Calculated properties

HSE06 predicts that Cl on C's site next to interstitial O in 4H-SiC (P63mc) (remark: shallow levels aren't counted) has a maximum stable defect charge q of 3 e and a most negative stable charge state of -1 e.

HSE06 gives the B-H pair (B_{Al}–H_{i}) in wurtzite aluminium nitride (remark: shallow levels aren't counted) a maximum stable defect charge q of 1 e and a most negative stable charge state of -1 e.

HSE06 predicts that C on Si's site next to interstitial Cu in diamond cubic Si (Fd-3m) (remark: shallow levels aren't counted) has a maximum stable defect charge q of 1 e.

HSE06 predicts that the O-O pair (O_{N}–O_{i}) in beta-trisilicon tetranitride (P63/m) (remark: shallow levels aren't counted) has a maximum stable defect charge q of 0 e and a most negative stable charge state of -3 e.

HSE06 predicts that Y at the Al position (Y_{Al}) in α-aluminum(III) oxide (R-3c) (remark: shallow levels aren't counted) has a maximum stable defect charge q of 1 e and a most negative stable charge state of 0 e.

HSE06 gives the Be-vacancy pair (Be_{Ga}–V_{Ga}) in wurtzite gallium mononitride (P63mc) (remark: Be_Ga–v_Ga(+2) can rearrange into a lower defect; the host may rearrange around Be_Ga–v_Ga(+2); Be_Ga–v_Ga can rearrange into a lower defect; shallow levels aren't counted) a maximum stable defect charge q of 2 e.

HSE06 predicts that the Mg-Mg pair (Mg_{Zr}–Mg_{Zr}) in m-zirconium(IV) oxide (remark: the host may rearrange around Mg_Zr–Mg_Zr(0); shallow levels aren't counted) has a maximum stable defect charge q of 0 e.

HSE06 gives the Ag-Al pair (Ag_{Zn}–Al_{Zn}) in zinc-blende ZnS (remark: shallow levels aren't counted) a maximum stable defect charge q of 1 e and a most negative stable charge state of 0 e.

HSE06 gives F on O's site next to Mg on In's site in bixbyite In2O3 (Ia-3) (remark: shallow levels aren't counted) a maximum stable defect charge q of 1 e and a most negative stable charge state of 0 e.

HSE06 predicts that interstitial H in diamond-cubic Ge (Fd-3m) (remark: shallow levels aren't counted) has a maximum stable defect charge q of 1 e and a most negative stable charge state of -1 e.